Calculated properties

Compound; Symmetry; Theory; Remark; Result
Cs3TaS2Se2; Fmm2; DFT (r2SCAN); -; unit cell volume (32 atoms) 1266 Å³
cadmium sulfide; P3121; Stillinger-Weber (force field); doubtful; unit cell volume (Z = 3) 146.0 Å³
NiCu3; I4/mmm; DFT (PBEsol); -; unit cell volume (8 atoms) 88.40 Å³
Hf3ZrS6Se2; Pm; PET-MAD-S 1.6+D3(BJ) (machine-learned potential); -; "unit cell volume 277.9 Å³; number of formula units Z 1; volume per atom 23.16 Å³"
Pb3GeO8; R-3; MACE-MPA-0 (machine-learned potential); -; unit cell volume (hexagonal axes, Z = 3) 442.8 Å³
SnHfS4; P-3m1; PET-OMAD-S+D3(BJ) (machine-learned potential); -; unit cell volume (Z = 1) 124.2 Å³
Hf3ScP4; P3m1; DFT (PBEsol); -; "unit cell volume 141.6 Å³; number of atoms in the cell 8; volume per atom 17.70 Å³"
Heusler Pd2TiIn; -; rVV10; -; "unit cell volume (Z = 4) 273.9 Å³; volume per atom 17.12 Å³"
Ni2PbSb3O8; Ama2; PBE+U; -; "unit cell volume 884.8 Å³; number of atoms in the cell 56; volume per atom 15.80 Å³"
V; Pm-3n; DFT (r2SCAN); -; "unit cell volume 108.0 Å³; number of atoms in the cell 8"
ZnRuGa; Cmcm; hybrid DFT (HSE06); -; "unit cell volume (12 atoms) 168.1 Å³; volume per atom 14.01 Å³"
tantalum diarsenide; C2/m; DFT (PBEsol); -; "unit cell volume (12 atoms) 212.3 Å³; volume per atom 17.69 Å³"
LaPdScSe3; P21/m; DFT (r2SCAN); -; unit cell volume (Z = 2) 272.4 Å³
filled skutterudite YRu4P12; -; DFT (r2SCAN); -; "unit cell volume (34 atoms) 521.9 Å³; volume per atom 15.35 Å³"
HfZrSe3Te; P3m1; rev-vdW-DF2; -; "unit cell volume (6 atoms) 159.1 Å³; volume per atom 26.52 Å³"
tantalum dioxybromide; Cmcm; r2SCAN+rVV10; -; "unit cell volume (Z = 4) 273.6 Å³; volume per atom 17.10 Å³"